| compound | symmetry | case | functional | DOS near EF (about ±0.4 eV) [states/eV per atom] | largest local magnetic moment (spin contribution) [μ_B] |
|---|---|---|---|---|---|
| tetragonal NiPt2Mg | P4/mmm, tetragonal | spins alternating (100) planes | DFT-r2SCAN | 0.772 | 0.842 |